Task: estimate the r2SCAN result for Sr2AgO2F2 (I4/mmm).
Answer: daylight transmission at 10 nm thickness 97 %, spectral extent of optical hyperbolicity 1.78 eV and absorptive part ε_2 of the interband dielectric function averaged from 800 to 2500 nm 0.02

Q: What does r2SCAN give for tetragonal Ga4InPt3Y2 (#115)?
A: The N(E_F) with SOC is 0.46 per eV per atom.

Task: estimate the r2SCAN+U result for Cr2VO6 (Pbcn).
Answer: calculated energy band gap 0.00 eV

Q: What does r2SCAN+rVV10 give for amorphous Ge0.09As0.39Se0.52 (remark: a learned potential made the glass)?
A: The dielectric constant (electronic part) is 8.60 and the ε(0) is 11.7.

Task: estimate the HSE06 result for a random solid solution of CdTeSe (Se fraction 0.114) (#216).
Answer: calculated energy gap including spin-orbit interaction 1.26 eV and calculated E_g bowing factor 0.52 eV

Task: estimate the r2SCAN result for rhombohedral yttrium scandate (YScO3) (#148) (300 K).
Answer: lattice thermal conductivity κ_L 9.7 W/mK, k_L (no isotope scattering) 9.7 W/mK, κ_lat (grain size 100 nm) 5.5 W/mK, phonon thermal diffusivity 3.9 mm²/s, constant-volume heat capacity 2.52 MJ/(m³ K) and C_v-weighted anharmonic phonon linewidth as % of frequency 1.7
Experimentally, YScO3 (cubic sesquioxide, Ia-3) has a thermal conductivity of 4.1 W/(m K) (single crystal, undoped).

Q: What does r2SCAN + spin-orbit coupling give for tetragonal tungsten trioxide (WO3) (#113)?
A: The intrinsic Seebeck coefficient along the a axis at 900 K is -599 μV/K and the Seebeck tensor component S_cc at 900 K without doping is 870 μV/K.

Task: estimate the HSE06 result for CsV3O8 (P21/m).
Answer: calculated energy band gap 3.47 eV

Q: What does r2SCAN with HSE06 band edges give for an O vacancy in triclinic V4Bi6CaO20 (#2) (most favourable growth environment for this defect, position 2i, (x, y, z) = (0.06, 0.81, 0.42)) (remark: further charges may be stable)?
A: The defect formation energy E^f for a mid-gap Fermi level is -0.14 eV.

Q: What does r2SCAN+rVV10 with HSE06 band edges give for an As vacancy in cubic AlIn3As4 (#215) (remark: further charges may be stable)?
A: The ZPL energy for hole capture by the -1 charge state is 0.76 eV, the Franck–Condon shift for hole capture at charge -1 is 0.38 eV, the average phonon energy ⟨ħω⟩ for hole trapping at a defect of charge -1 is 12 meV, the lower bound on the Huang–Rhys factor S for hole capture in charge state -1 is 30.8, the classical barrier height E_b for nonradiative h⁺ capture at q = -1 is 0.10 eV and the emission peak energy for radiative hole capture in charge state -1 is 0.38 eV.

Task: estimate the r2SCAN result for tetragonal Li7O2Cl3 (#139).
Answer: ΔE(VB1–VB2) 0.00 eV

Task: estimate the r2SCAN result for rhombohedral Zn7Pd2Hf3 (#166).
Answer: magnetization 0.13 T and electron spin polarisation at ε_F -1 %

Q: What does PBEsol give for CuIn4 (Pm-3m)?
A: The isotropically averaged Drude plasma energy is 7.169 eV and the (ρλ)_avg over directions is 10.76 10⁻¹⁶ Ω m².

Task: estimate the r2SCAN result for monoclinic GaZn4 (#12).
Answer: absorption cross section per unit volume of a small sphere in water from 400 to 700 nm 5.7 μm²/μm³ and absorption cross section per unit volume of a small sphere in water from 700 to 1350 nm 2.5 μm²/μm³

Task: estimate the r2SCAN result for LiCaH3 (R-3c) (remark: the crystal is unstable).
Answer: reaction energy for H2 evolution 1.63 eV per molecule

Task: estimate the DD-RSH-CAM result for F at the Te position in tetragonal Zn2TeSe (#122).
Answer: (+/-) level relative to the valence band maximum 1.89 eV and (+/-) level's depth below the conduction band minimum 0.91 eV

Task: estimate the r2SCAN result for rhombohedral Cu2IrBa (#166).
Answer: Bader partial charge averaged over Ba sites 1.27 e, Bader partial charge averaged over Ir sites -1.05 e and Bader partial charge averaged over Cu sites -0.11 e

Q: What does GLLB-SC give for triclinic C10H4N2S2 (#2)?
A: The harmonic average of the effective mass of holes over crystal directions is 2.017 m_e.

Q: What does r2SCAN give for a neutral Sr vacancy in orthorhombic SrSi6N8 (#44) (at the Sr-rich extreme)?
A: The unrelaxed defect formation energy is 8.85 eV and the change in total magnetic moment is 2 μ_B.

Q: What does the study of a defect (r2SCAN, against HSE06's band edges) give for As on S's site in hexagonal Ga2S3 (P61)?
A: The mid-gap defect formation energy in the most favourable chemical-potential limit is 1.04 eV.

Task: estimate the r2SCAN with HSE06 band edges result for interstitial H in rhombohedral MoTeO6 (#148) (chemical potentials set by the host's decomposition products).
Answer: defect formation energy E^f for a mid-gap Fermi level -0.68 eV

Q: What does r2SCAN+rVV10 give for amorphous Ti0.3Nb0.26Ta0.24Hf0.2O2.25 (remark: a learned potential made the glass)?
A: The Cahill-Watson-Pohl minimum thermal conductivity at T = 300 K is 0.88 W/mK, the high-temperature minimum thermal conductivity (Cahill model) is 0.97 W/mK, the longitudinal sound velocity is 4.71 km s⁻¹ and the transverse speed of sound is 2.52 km s⁻¹.

Task: estimate the r2SCAN+D3(BJ) result for rhombohedral Al3GaSc4N8 (#160).
Answer: harmonic average of the effective mass of holes over crystal directions 0.547 m_e

Q: What does LDA give for triclinic In2Se5S (#1)?
A: The wavenumber of the lowest-lying optical phonon at the Brillouin zone centre (negative if imaginary) is 33.36 cm^-1.

Task: estimate the r2SCAN+rVV10 result for amorphous Ge0.36Te0.28Se0.36 (remark: a learned potential made the glass).
Answer: site-averaged Ge Born charge 2.23 e, site-averaged Se Born charge -1.67 e and site-averaged Te Born charge -0.77 e

Task: estimate the r2SCAN result for the (110) surface plane of chalcopyrite CaGeN2 (N termination above CaGe, from the bulk band edges).
Answer: surface ionization energy 4.53 eV

Q: What does r2SCAN + spin-orbit coupling give for mobile holes (h⁺) in monoclinic Pt2BaS4 (#11) (remark: The undoped crystal's own electrons and holes change the coefficient by 10 μV/K or more up to 10¹⁸ per cm³ at 900 K, and the second set's often at heavier doping and lower temperature too. Those values hang on the gap, and on giving electrons and holes the same relaxation time. r2SCAN usually makes a gap too narrow. HSE06 gives these bands a gap of 2.12 eV)?
A: The maximum S²σ/τ at 300 K is 17 ×10¹⁰ W/(m K² s), the maximum S²σ/τ at 600 K is 25 ×10¹⁰ W/(m K² s) and the maximum S²σ/τ at 900 K is 29 ×10¹⁰ W/(m K² s).

Task: estimate the PBEsol result for tetragonal In2MgSr3 (#123).
Answer: DOS near E_F (about ±0.2 eV) 0.670 states/eV per atom, G_VRH 16.07 GPa, aggregate Young's modulus Y (VRH) 40.28 GPa, C11 39.32 GPa, C12 19.49 GPa and C13 23.33 GPa

Task: estimate the r2SCAN+rVV10 result for AuAlTe (C2/m).
Answer: average phonon wavenumber 157 cm^-1, T_D derived from the average phonon frequency 302 K, largest phonon band gap 101 cm^-1, zero-point vibrational energy 29.3 meV/atom and specific heat capacity at constant volume c_V (T = 298 K) 0.199 J/g·K

Q: What does r2SCAN shifted to the HSE06 gap give for orthorhombic Cs3PO3F2 (#42)?
A: The index of refraction along a at a wavelength of 589 nm is 1.59, the RI at 589 nm (along b) is 1.59 and the refractive index n_c at 589 nm is 1.58.

Q: What does r2SCAN give for orthorhombic SnTi3O (#63)?
A: The Re(ε) at 633 nm is -0.77 and the Im(ε) at 633 nm is 20.

Q: What does r2SCAN give for orthorhombic platinum tetrafluoride (PtF4) (#19)?
A: The m*_DOS (electrons) is 8.4 m_e, the conduction band effective density of states N_c at 300 K is 6.1e+20 cm^-3, the energy distance from the lowest conduction band to the next is 0.00 eV, the valence-band hole effective mass is 9.5 m_e, the DOS effective mass m*_DOS (holes) is 11 m_e and the valence band effective density of states N_v at 300 K is 8.5e+20 cm^-3.